Computed values

With r2SCAN+U, we obtain for Ba4Mn3O10 (space group Cmce) an elastic compliance constant s11 at T = 0 K of 6.04 1/TPa, an elastic compliance constant s22 at T = 0 K of 7.24 1/TPa, an elastic compliance constant s33 at T = 0 K of 7.99 1/TPa, an elastic compliance constant s12 at T = 0 K of -1.78 1/TPa, an elastic compliance constant s13 at T = 0 K of -1.44 1/TPa and an elastic compliance constant s23 at T = 0 K of -2.74 1/TPa.
Calculations on ScFe6Ga6 (space group Immm, #71) with r²SCAN yield an elastic compliance constant s11 at T = 0 K of 4.76 1/TPa, an elastic compliance constant s22 at T = 0 K of 4.03 1/TPa, an elastic compliance constant s33 at T = 0 K of 4.52 1/TPa, an elastic compliance constant s12 at T = 0 K of -0.59 1/TPa, an elastic compliance constant s13 at T = 0 K of -1.37 1/TPa and an elastic compliance constant s23 at T = 0 K of -0.43 1/TPa.
With r2SCAN+rVV10, we obtain for CdZnTe2 (space group P-4m2, #115) a combined compliance S11 + S12 (0 K) of 19.6 1/TPa, an elastic compliance constant s13 at T = 0 K of -12.1 1/TPa and an elastic compliance constant s33 at T = 0 K of 30.8 1/TPa.